Calculated properties

Task: estimate the r2SCAN+rVV10 with HSE06 band edges result for tetragonal ZrO$_2$(001) with a LaNi$_2$(100) overlayer (remark: this method failed a lab check: a barrier's change between two metals on one substrate).
Answer: n-SBH 0.97 eV and p-SBH 4.72 eV